Computed values

* Ti2CrCoIr2Ga2 in P-4m2: r2SCAN lightness in the CIE L*a*b* color space 76, a* 0.00, CIELAB yellow-blue coordinate b* -2, CIELAB chroma 2
* Mg2Rh5GeSi2 in P4/mbm: r2SCAN lightness in the CIE L*a*b* color space 78, a* 1, CIELAB yellow-blue coordinate b* 5, CIELAB chroma 5
* Ti5RuRh4 intermetallic in P4/mmm: r2SCAN lightness in the CIE L*a*b* color space 73, a* 1, CIELAB yellow-blue coordinate b* -4, CIELAB chroma 4
* Sr3Pt7Ga2 intermetallic in R-3m: r2SCAN lightness in the CIE L*a*b* color space 82, a* -2, CIELAB yellow-blue coordinate b* 3, CIELAB chroma 3
* ordered TiGa1.5Al0.5 in Cmmm: r2SCAN lightness in the CIE L*a*b* color space 78, a* -3, CIELAB yellow-blue coordinate b* 3, CIELAB chroma 4
* NiCu3Al6 intermetallic in P3m1: r2SCAN lightness in the CIE L*a*b* color space 79, a* 0.00, CIELAB yellow-blue coordinate b* -3, CIELAB chroma 3
* Zr2ZnSb3 in P-4m2: r2SCAN lightness in the CIE L*a*b* color space 71, a* 2, CIELAB yellow-blue coordinate b* -5, CIELAB chroma 5
* TmNiGa2 intermetallic in Cmcm: r2SCAN lightness in the CIE L*a*b* color space 78, a* 3, CIELAB yellow-blue coordinate b* 7, CIELAB chroma 8
* Ba6IrPt2 intermetallic in R-3: r2SCAN lightness in the CIE L*a*b* color space 67, a* 2, CIELAB yellow-blue coordinate b* 11, CIELAB chroma 11
* Cu5SiSb in P4/mmm: r2SCAN lightness in the CIE L*a*b* color space 69, a* -1, CIELAB yellow-blue coordinate b* -14, CIELAB chroma 14
* Y4Mg3Co intermetallic in P4/mmm: r2SCAN lightness in the CIE L*a*b* color space 75, a* 2, CIELAB yellow-blue coordinate b* -3, CIELAB chroma 3
* La2MgCoAl intermetallic in P4/mmm: r2SCAN lightness in the CIE L*a*b* color space 80, a* -2, CIELAB yellow-blue coordinate b* 2, CIELAB chroma 2